Calculated properties

1. Nb2B3 (010) on top of ZnF2 (110): r2SCAN+rVV10 (remark: this method failed a lab check: work of separation) W_sep 1.61 J/m²
2. Sn3La5 (110) (I4/mcm), outermost layer a half layer of La, subsurface La2Sn2: r2SCAN work function φ 3.0 eV
3. Pt2NiSe6 (C2/m), n-type conduction: r2SCAN+SOC (remark: The undoped crystal's own electrons and holes change the coefficient by 10 μV/K or more up to 10²⁰ per cm³ at 300 K, up to 10²¹ at 600 K and up to 10²¹ at 900 K, and the second set's often at heavier doping and lower temperature too. Those values hang on the overlap, and on giving electrons and holes the same relaxation time. r2SCAN can close a real gap. HSE06 gives these bands a gap of 0.11 eV) thermoelectric power (TEP) at 300 K with doping of 1e+18 per cubic centimetre -63 μV K⁻¹, thermoelectric power (TEP) at 300 K with doping of 1e+19 per cubic centimetre -66 μV K⁻¹, thermoelectric power (TEP) at 300 K with doping of 1e+20 per cubic centimetre -84 μV K⁻¹, thermoelectric power (TEP) at 300 K with doping of 1e+21 per cubic centimetre -62 μV K⁻¹
4. AgPd3Ba4 (Pmm2): r2SCAN reflection dip wavelength λ_dip 420 nm, reflectance R(λ_dip) 41 %
5. Rh6Al5Si (Immm): r2SCAN partial DOS of Rh 4d states at E_F per eV and Rh atom 0.43, partial DOS of Al 3p states at E_F per eV and Al atom 0.17, partial DOS of Si 3p states at E_F per eV and Si atom 0.20
6. Al3GaS4Te2 (Cm): HSE06 calculated electronic band gap 2.9 eV
7. TaSnS2 (P-6m2): r2SCAN principal component of the electric field gradient at the sulfur site 2.03 ×10²¹ V/m², S quadrupolar asymmetry parameter η_Q 0.00, S NQCC (absolute value) 3.41 MHz, highest nuclear quadrupole resonance frequency of sulfur 1.71 MHz
8. BiAgSTe (100) (P4/nmm), thickness t = 9.4 Å: HSE06 (remark: doubtful: it includes the strain energy of another functional's geometry) surface energy per unit area 0.1 J/m²
9. FeBr3 (R-3): r2SCAN+U+rVV10 elastic constant C11 50.8 GPa, elastic constant C12 14.6 GPa, elastic constant C13 5.2 GPa, elastic constant C33 26.3 GPa, elastic constant C44 5.8 GPa, elastic constant C14 0.0 GPa
10. CaGeBr4 (C2/m), in the CaGeCl4 lattice: r2SCAN+rVV10 average nearest-neighbour interatomic distance 2.762 Å, mean bond length between the Br site and its 3 nearest neighbours 2.785 Å
11. YGaSn2 (P4/mmm): r2SCAN colour parameter L* 88, a* coordinate in CIELAB color space -1, b* coordinate in CIELAB colour space 2, CIELAB chroma C* 2
12. IrNaCs2O6 (Fm-3m): PBEsol V/N 16 Å3/atom
13. Ru2MnAl (P4/mmm): r2SCAN modulus of elasticity in shear 131 GPa, Young's modulus (Y) 327 GPa, Poisson's ratio 0.25, density 8.90 g/cm^3, inverse volume compressibility 216 GPa, universal anisotropy index A^U 0.27
14. Rh3TlK2F12 (R-3m): r2SCAN V/N 16 Å3/atom
15. VCr3Ni12 (P4/mmm): r2SCAN Bader partial charge averaged over V sites 1.16 e, Bader partial charge averaged over Cr sites 0.84 e, Bader partial charge averaged over Ni sites -0.31 e
16. RuInNi2O6 (R3): r2SCAN V/N 11 Å3/atom